r2SCAN gives a neutral missing Mn atom in orthorhombic MnAl₆ (Mn-rich regime) a formation energy of the unrelaxed defect of 2.11 eV and a variation of the total magnetic moment of 1.4 Bohr magnetons. r2SCAN gives a neutral missing Ga atom in GaNbO₄ in C2/m (Ga-rich regime) a formation energy of the unrelaxed defect of 11.58 eV and a variation of the total magnetic moment of 1 Bohr magnetons. r2SCAN predicts that a neutral missing Cs atom in CsRh₅S₈ in C2/m (Cs-rich regime) has a formation energy of the unrelaxed defect of 2.73 eV. r2SCAN predicts that a neutral Au vacancy in La2AuP2O in C2/m (Au-rich) has a formation energy of the unrelaxed defect of 1.06 eV. r2SCAN gives a neutral missing S atom in Ta₃S₅ in P1 (Wyckoff position 1a at (0.9, 0.55, 0.3), S-rich limit) a formation energy of the unrelaxed defect of 3.44 eV and a variation of the total magnetic moment of 0.0 Bohr magnetons. r2SCAN predicts that a neutral Ni vacancy in NiTi3S6 in R-3 (Ni-rich) has a formation energy of the unrelaxed defect of 0.59 eV and a variation of the total magnetic moment of -0.2 Bohr magnetons. r2SCAN predicts that a neutral missing B atom in Co₂₁Ge₂B₆ in Fm3̄m (B-rich regime) has a formation energy of the unrelaxed defect of 1.98 eV and a variation of the total magnetic moment of 3.2 Bohr magnetons. r2SCAN predicts that a neutral missing P atom in Co₅B₂P in I4/mcm (P-rich regime) has a formation energy of the unrelaxed defect of 2.50 eV and a variation of the total magnetic moment of -0.2 Bohr magnetons. r2SCAN gives a neutral B vacancy in alpha-B2O3 in P3121 (B-rich) a formation energy of the unrelaxed defect of 11.33 eV and a variation of the total magnetic moment of 1 Bohr magnetons. r2SCAN+rVV10 predicts that a neutral missing Se atom in ordered Sb₂Se₂.₆₂₅S₀.₃₇₅ in P1̄ (2i, frac. coords. 0.14 0.45 0.71, μ_Se at the Se-rich limit) has a formation energy of the unrelaxed defect of 2.20 eV and a variation of the total magnetic moment of 0.0 Bohr magnetons. r2SCAN gives a neutral missing Bi atom in BiInO₂ in P6₃/mmc (Bi-rich regime) a formation energy of the unrelaxed defect of 0.70 eV. r2SCAN gives a neutral Pt vacancy in NiPd2Pt2 in I4/mmm (Pt-rich) a formation energy of the unrelaxed defect of 1.83 eV and a variation of the total magnetic moment of -1.1 Bohr magnetons. r2SCAN gives a neutral Al vacancy in UCu4Al8 in I4/mmm (site 8j at 0.28 0.5 0, Al-rich) a formation energy of the unrelaxed defect of 1.16 eV and a variation of the total magnetic moment of 0.3 Bohr magnetons. r2SCAN gives a neutral missing Si atom in MgAl₂Si₂ in P3̄m1 (Si-rich regime) a formation energy of the unrelaxed defect of 1.81 eV. r2SCAN gives a neutral Si vacancy in V5Si3 in I4/mcm (site 4a at 0 0 0.25, Si-rich) a formation energy of the unrelaxed defect of 3.34 eV and a variation of the total magnetic moment of 0.0 Bohr magnetons. r2SCAN+rVV10 predicts that a neutral missing Cr atom in 1T-CrSe₂ (Cr-rich regime) has a formation energy of the unrelaxed defect of 4.40 eV and a variation of the total magnetic moment of -4.8 Bohr magnetons.